Computed values

When silver indium telluride (AgIn5Te8) in No. 111 is calculated with r2SCAN+rVV10, the unit cell volume (14 atoms) is 488.9 Å³. We ran optB88-vdW on rubidium copper sulfide (RbCu4S3) in No. 123 and found that its unit cell volume (8 atoms) is 145.6 Å³. We ran DFT-PBE on yttrium scandium nitride (YScN2) in No. 8 and found that its volume of the conventional unit cell is 420.9 Å³, its number of formula units Z is 8 and its volume per atom is 13.15 Å³. When TiNiGa intermetallic in No. 189 is calculated with MACE-MPA-0 (machine-learned potential), the conventional cell volume (Z = 3) is 125.5 Å³. When cubic barium ruthenate is calculated with DFT-PBE (remark: doubtful), the conventional cell volume (5 atoms) is 66.16 Å³. When LaScTaNbO8 in Cm is calculated with DFT-PBEsol, the volume of the conventional unit cell (24 atoms) is 318.4 Å³. When ReSTe in P-3m1 is calculated with vdW-DF, the unit cell volume (6 atoms) is 140.8 Å³ and the volume per atom is 23.46 Å³. When tellurium (Te) in No. 19 is calculated with DFT-PBEsol, the unit cell volume (16 atoms) is 551.2 Å³.